Task: estimate the HSE06 + SOC result for conduction electrons in LaCaNS (space group R3m, rhombohedral).
Answer: Seebeck coefficient S at T = 900 K and doping concentration 1e+18 cm⁻³ -693 μV/K, Seebeck coefficient S at T = 900 K and doping concentration 1e+19 cm⁻³ -494 μV/K, Seebeck coefficient S at T = 900 K and doping concentration 1e+20 cm⁻³ -299 μV/K and Seebeck coefficient S at T = 900 K and doping concentration 1e+21 cm⁻³ -123 μV/K

Task: estimate the r2SCAN result for MgRh3 (space group Imm2).
Answer: L* (CIELAB colour) 87, color coordinate a* -1, CIELAB b* 1 and CIE 1976 a,b chroma 1

Q: What does r2SCAN+rVV10 give for SrHgGeS4 (space group Ama2)?
A: The hole effective mass along [010] is 0.38 m₀, the m*_h,∥c is 0.97 m₀ and the hole mass along the a-axis is 3.0 m₀.

Task: estimate the r2SCAN with HSE06 band edges result for substitutional Pt on the In site in indium gallium zinc oxide (space group R3m, rhombohedral) (at the defect's most favorable μ limit) (remark: further charges may be stable).
Answer: charge-state +1 formation energy (E_F at the VB maximum) -1.64 eV, charge-state 0 formation energy (E_F at the VB maximum) 1.00 eV and charge-state -1 formation energy (E_F at the VB maximum) 4.97 eV

Q: What does HSE06 give for MoKF₄ (space group P2₁/c, monoclinic)?
A: The theoretical direct gap E_g^dir is 4.01 eV.

Q: What does anisotropic Eliashberg theory in r2SCAN give for PmPt2B2C (space group I4/mmm)?
A: The r2SCAN superconducting critical temperature from the anisotropic Eliashberg equations is 15.9 K.

Q: What does HSE06 give for HfPtBa₂O₆ (space group Fm3̄m, cubic)?
A: The theoretical direct gap E_g^dir is 3.45 eV, the theoretical fundamental gap including spin–orbit effects is 3.36 eV and the theoretical smallest direct gap including spin–orbit coupling (SOC) is 3.38 eV.

Q: What does HSE06 give for arsenic pentafluoride (space group P6₃/mmc, hexagonal)?
A: The theoretical bandgap is 7.5 eV.